At the r2SCAN+rVV10 level, MgAu2HF11 (P21/c) shows a cell volume per atom of 13.7 Å3/atom.

At the r2SCAN meta-GGA level, WMoPt2 (I4/mmm) shows a cell volume per atom of 15.2 Å3/atom.

According to AM05, Rh3Hf2Sc (P4/mmm) has a cell volume per atom of 16.6 Å3/atom.

At the r2SCAN meta-GGA level, Sr2Ag4Sn3Sb (P-4m2) shows a cell volume per atom of 25.8 Å3/atom.

According to r2SCAN meta-GGA, YMgSeS (Cmcm) has a cell volume per atom of 22.4 Å3/atom.

At the r2SCAN+U level, Li3V2O10P2 (P-1) shows a cell volume per atom of 10.0 Å3/atom.

According to AM05, Cd3ZnO4 (Cmmm) has a cell volume per atom of 12.2 Å3/atom.

At the r2SCAN+rVV10 level, Sc3TiMnP5 (P4/nmm) shows a cell volume per atom of 17.9 Å3/atom.

According to DFT (PBEsol), CaSeO3 (P2_1/c) (+0.75% (010) biaxial strain) has a cell volume per atom of 14.2 Å3/atom.

At the r2SCAN+rVV10 level, CdRb2GeTe4 (I-42m) shows a cell volume per atom of 34.8 Å3/atom.

According to r2SCAN meta-GGA, filled skutterudite Fe4YP12 has a cell volume per atom of 13.7 Å3/atom.

At the HSE06 hybrid DFT level, CuBa2O3 (Immm) (-0.75% (001) biaxial strain) shows a cell volume per atom of 16.8 Å3/atom.